Simulation summary

Within r2SCAN with HSE06 band edges, Bi vacancy in Sr2Bi2O5 (space group P21/m) (site 2e at 0.62 0.25 0.04, in the growth that favours it most) is found to have a defect formation energy ΔH_D,q (q = +2, E_F = E_V) of 1.31 eV, a defect formation energy ΔH_D,q (q = +1, E_F = E_V) of 1.66 eV, a defect formation energy ΔH_D,q (q = 0, E_F = E_V) of 2.64 eV, a defect formation energy ΔH_D,q (q = -1, E_F = E_V) of 4.29 eV and a defect formation energy ΔH_D,q (q = -2, E_F = E_V) of 7.34 eV.

Within DFT-HSE06, Cu_{i} diffusion in zircon-type ZrSiO4 (1+ charge state) (remark: this method missed its lab check) is found to have a migration barrier along [0 0 1] of 0.05 eV.

Within DFT-r2SCAN, tetragonal Pa2CrCo3P4 (space group #115) is found to have a volume of 14.0 Å3/atom.

tetragonal Ba3Mg2Zn (space group #123) was studied in DFT-r2SCAN, where its compression modulus equals 18 GPa.

Within DFT-r2SCAN, orthorhombic Ca2CoRhSn4 (space group #38) is found to have a DOS(E_F) (with SOC) of 0.42 per eV per atom.

non-crystalline hafnium aluminum silicon oxide (Hf0.5Al0.39Si0.11O1.805) was studied in r2SCAN+rVV10 (remark: a learned potential made the glass), where its harmonic specific heat at 100 K equals 0.138 J/(g K), its harmonic specific heat at 150 K equals 0.215 J/(g K), its harmonic specific heat at 200 K equals 0.279 J/(g K), its harmonic specific heat at 250 K equals 0.331 J/(g K), its harmonic specific heat at 300 K equals 0.370 J/(g K) and its harmonic specific heat at 400 K equals 0.424 J/(g K).

rhombohedral La3Au3BiSb3 (space group #160) was studied in DFT-HSE06, where its volume equals 28.9 Å3/atom.

Within r2SCAN+U and HSE06, orthorhombic NiGaAlO4 (space group #74) is found to have a strongest IR peak position of 622 1/cm, a highest infrared intensity among the vibrational modes of 602 km/mol, a total IR intensity of 4539 km/mol and a maximum polar-mode LO frequency ω_LO of 804 1/cm.

An oxygen-site vacancy in tetragonal lithium calcium germanate (Li2CaGeO4) (space group #121) (in the growth regime where the defect forms most readily) was studied in r2SCAN with HSE06 band edges (remark: further charges may be stable), where its defect formation energy ΔH_D,q (q = +2, E_F = E_V) equals -3.59 eV, its defect formation energy ΔH_D,q (q = +1, E_F = E_V) equals -1.44 eV and its defect formation energy ΔH_D,q (q = 0, E_F = E_V) equals 1.05 eV.

Within DFT-PBEsol, trigonal NaLiBe2Sb2 (space group #164) is found to have a hole effective mass (harmonic mean over directions) of 0.299 mₑ, a G_Hill of 25.58 GPa, an aggregate Young's modulus Y (VRH) of 62.92 GPa, a C11 of 123.6 GPa and a C12 of 23.52 GPa.

monoclinic YAg3Sc2Te6 (space group #12) was studied in r2SCAN+rVV10, where its centroid of the occupied Te 5s PDOS (E_VBM = 0) equals -11.18 eV, its number of electrons in occupied 5p states per Te atom equals 4.7 and its centroid of the occupied Te 5p PDOS (E_VBM = 0) equals -2.75 eV.

A barium-site vacancy in rhombohedral Ba2NdSbO6 (space group #148) (in the growth regime where the defect forms most readily) was studied in r2SCAN with HSE06 band edges, where its defect formation energy with E_F halfway between the VBM and CBM equals -0.08 eV.

Within DFT-PBEsol, CrIn2SbO8 (space group Cmmm) is found to have a lowest zone-center optical phonon frequency (negative if imaginary) of 73.62 1/cm.

The (01-12) face of rhombohedral Ca4PdO6 (space group #167) (terminated by a half layer of Ca, with O beneath, from the bulk band edges) was studied in DFT-r2SCAN, where its surface ionization potential equals 3.52 eV.

Pm-3m ZrRh3(100) on Fm-3m TiN(100) was studied in r2SCAN+rVV10, where its interfacial work of separation equals 2.84 J/m², its shortest film–substrate distance equals 2.08 Å and its contact potential across the interface equals 1.96 eV.

Within DFT-r2SCAN, Ru at infinite dilution in tetragonal Mn7Pd9 (space group #139) (remark: it replaces Pd) is found to have a ΔH_sol at saturation of 1.03 eV, a solute-induced volume change of -1.6 Å³ per solute atom and a magnetic moment of the solute atom of -1.7 μ_B.